Simulation summary

[DFT (r2SCAN)] Hf3In3Al2 in P-62m, hexagonal: real part of the dielectric function at 633 nm = 6.2, ε″(633 nm) = 22
[DFT (r2SCAN)] ScMn6AlGe5 in P-6m2: maximum integrated spin magnetization within an atomic sphere = 3.05 Bohr magnetons, energy change from the most favourable altermagnetic order to the most favourable competing order = -56 meV per magnetic atom
[r2SCAN+rVV10] ThN(111) on a SiGe(110) substrate: d_min (film–substrate) = 2.80 angstrom, interface dipole = -1.18 eV
[DFT (r2SCAN)] Rb2NaInF6 in Fm-3m: distance to the convex hull = 0.0 meV per atom, cohesive energy Ec = 4.04 eV/atom, theoretical density = 4.33 g/cm³
[LC-ωPBE] Li2Nb2FeRuPb2 in P-4m2, tetragonal, superlattice period 2 + 2 (remark: doubtful: differences from other cells or methods may come from unequal k-meshes, smearings or other settings): calculated band gap = 5.4 eV
[r2SCAN+rVV10 shifted to the HSE06 gap] C14H18N12O8Zn in P-1, triclinic: n(589 nm) at 28° from the a axis = 1.52, refractive index at 26° from [001] at a wavelength of 589 nm = 1.74, n(589 nm) at 31° from the b axis = 1.94
[DFT (r2SCAN)] ordered ScTe0.5Se0.5 in P-6m2, hexagonal: Sc 3d PDOS per atom integrated over occupied states = 2.0, mean energy of the filled scandium 3d states measured from the Fermi level = -2.77 eV, Te 5s PDOS per atom integrated over occupied states = 1.7, mean energy of the filled tellurium 5s states measured from the Fermi level = -12.83 eV, Te 5p PDOS per atom integrated over occupied states = 4.7, mean energy of the filled tellurium 5p states measured from the Fermi level = -4.46 eV
[r2SCAN+rVV10] ordered Ba2AsBr0.5Cl0.5 in P2/m, monoclinic: Br-site Vzz = -3.49 ×10²¹ V/m², electric field gradient asymmetry η at the bromine nucleus = 0.10, abs(CQ) for Br = 26.0 MHz, highest NQR transition frequency for Br = 13.0 MHz, Cl-site Vzz = -1.31 ×10²¹ V/m², electric field gradient asymmetry η at the chlorine nucleus = 0.11
[DFT (r2SCAN)] La4Pt in I4/m, tetragonal: La 5d PDOS at EF (states/eV/La atom) = 0.71, La 4f PDOS at EF (states/eV/La atom) = 0.080, Pt 5d PDOS at EF (states/eV/Pt atom) = 0.24
[DFT (r2SCAN)] Ba2Ag5CmS6 in C2/m, monoclinic: formation enthalpy = -1.2 eV/atom
[DFT (r2SCAN)] CuU3O10 in P-1, triclinic, for T = 600 K: median heat-carrier MFP = 12 nm, median group speed of heat-conducting phonon modes = 2.4 km/s, median lifetime of heat-carrying phonons = 4.5 ps
[hybrid DFT (HSE06)] Tl2BaZnF6 in R-3, rhombohedral: calculated band gap = 5.3 eV
[DFT (r2SCAN)] Ba2ZrH8 in Pnma, orthorhombic: c-axis electron effective mass = 1.9 m0, me* along b = 2.4 m0, electron effective mass along [100] = 4.5 m0
[DFT (r2SCAN)] Ba3Al2N4 in C2/c, monoclinic, for T = 600 K: lattice thermal conductivity along the a axis = 0.98 W m-1 K-1, κph ∥ b = 1.6 W m-1 K-1, κph ∥ c = 1.6 W m-1 K-1
[DFT (r2SCAN)] NbMo4 in I4/m: theoretical density = 9.838 g/cm³, mean nearest-neighbour distance = 2.741 angstrom, unit-cell parameter a = 7.113 angstrom, length of lattice vector c = 3.181 angstrom, mean nearest-neighbour (NN) distance of niobium for a coordination number of 8 = 2.772 angstrom
[r2SCAN, of the electrons alone, at long wavelengths] Si14CP12H4 in Cm, monoclinic: birefringence = 0.365, n = 2.626
[DFT (r2SCAN)] L21 Ni2MnGe: formation enthalpy = -0.3 eV/atom
[DFT (r2SCAN)] Na3BiCd2O6 in C2/m, monoclinic: distance to the convex hull = 0.0 meV per atom, cohesive energy Ec = 3.53 eV/atom, theoretical density = 6.36 g/cm³, formation energy with SOC = -1.432 eV/atom
[r2SCAN with HSE06 band edges] tetragonal ZrO2, Rh on the Zr site (remark: further charges may be stable): (-1/-3) level relative to the valence band maximum = 3.72 eV, (-1/-3) level's depth below the conduction band minimum = 1.99 eV
[DFT (r2SCAN)] Ni2O(PO4) in Pnma, orthorhombic (remark: the magnetic order is undecided): net spin moment = 0.1 Bohr magnetons per atom
[hybrid DFT (HSE06)] BaLaAuSeS2 in Cmcm, orthorhombic, H interstitial: (+1/-1) level relative to the valence band maximum = 1.61 eV, (+1/-1) level's depth below the conduction band minimum = 0.82 eV
[DFT (r2SCAN)] CaAuSi2 in P21/m, monoclinic: volume-normalized absorption cross section of a small nanosphere in water (400–700 nm) = 11 μm²/μm³, volume-normalized absorption cross section of a small nanosphere in water (700–1350 nm) = 5.0 μm²/μm³
[DFT (r2SCAN)] Hf6PdTe2 in P-62m, hexagonal: formation enthalpy = -0.5 eV/atom
[DFT (r2SCAN)] CaYPd in I4mm, tetragonal: Bader volume averaged over Ca sites = 17.3 Å3, Bader volume averaged over Y sites = 28.3 Å3, Bader volume averaged over Pd sites = 36.4 Å3
[DFT (r2SCAN)] Y3Pt4Ga2 in C2/m: reflectivity at 450 nm = 42 %, reflectivity at 550 nm = 45 %, reflectivity at 633 nm = 56 %, reflectivity at 650 nm = 57 %
[r2SCAN shifted to the HSE06 gap] Ba2H3Cl in P-3m1, trigonal: static index of refraction (electronic only) = 1.94, ε∞ = 3.77, n(589 nm) = 2.01, static electronic birefringence = 0.067, Δn at 589 nm = 0.086, νd = 17
[DFT (r2SCAN)] K6SrBi in P4/nmm, wavelength: 633, thickness: 10: color coordinate a* = 13, b* color value (+ yellow, − blue) = 0.0, C*ab = 13, fraction of incident solar radiation absorbed by a flat surface = 54 %, visible light transmittance of a film 10 nm thick = 83 %, hyperbolic window width ΔE = 0.00 eV
[DFT (r2SCAN)] La2Ni2Pd in P4/mbm: unscreened Drude plasma frequency ħω_p = 3.50 eV, lowest unscreened intraband plasma energy over electric-field directions = 3.24 eV, energy of the lowest plasmon mode = 11.18 eV, −ε1/ε2 at 633 nm = 0.07, percentage of solar radiation absorbed by an opaque slab = 41 %, visible transmittance T_vis at a film thickness of 10 nm = 22 %
[DD-r2SCANH with spin-orbit coupling] K2Pt(CN)4 in Pccn, orthorhombic: calculated band gap = 4.0 eV
[r2SCAN+U] In2NpO6 in P42/mnm: Bader volume averaged over In sites = 11.7 Å3, Bader volume averaged over Np sites = 14.0 Å3, Bader volume averaged over O sites = 13.9 Å3
[DFT-PBEsol] V2Sn in I4/mmm, +1.5% biaxial strain in the (001) plane: atomic volume = 16 Å^3/atom
[DFT (r2SCAN)] LaMg3Co in P21/m, monoclinic: formation enthalpy = 0.0 eV/atom